rhombohedral SrPb₃S₄ [#166]; LDA; cell volume V (hexagonal axes) 608.8 Å³; number of formula units Z 3
orthorhombic LaNb₂O₆Cl [#62]; r2SCAN; volume of the conventional unit cell 602.0 Å³; number of formula units Z 4; volume per atom 15.05 Å³
monoclinic Ca₂NpMoO₆ [#14]; r2SCAN+U; unit-cell volume 264.8 Å³; number of atoms in the cell 20
monoclinic Cd₄Zn₇CoMo₁₂O₄₈ [#5]; HSE06; volume of the conventional unit cell 5373 Å³; number of atoms in the cell 144; volume per atom 37.31 Å³
tetragonal CsNaOsO₄ [#82]; r2SCAN; unit cell volume 327.1 Å³; number of formula units Z 2
rhombohedral ZrTiSe₂H₂Br₂ [#160]; PET-OMat-S+D3(BJ) (machine-learned potential); unit cell volume (hexagonal axes) 419.7 Å³; number of atoms in the cell 24
monoclinic CsNa₄H₅ [#12]; PBEsol; cell volume (20 atoms) 359.1 Å³
cubic Ba₂ScAuS₆ [#225]; BEEF-vdW; cell volume V (40 atoms) 988.7 Å³
tetragonal FeGa₂ [#123]; LDA (remark: not the ground state; doubtful); cell volume 42.43 Å³; number of formula units Z 1
tetragonal Pt₂PdCu₃ [#123]; r2SCAN; unit cell volume (Z = 1) 80.39 Å³
fluorite titanium dioxide; PBE; unit cell volume (Z = 4) 113.1 Å³
rhombohedral Ba₃In₄O₉ [#155]; r2SCAN+rVV10; conventional cell volume (hexagonal axes, Z = 3) 732.0 Å³; volume per atom 15.25 Å³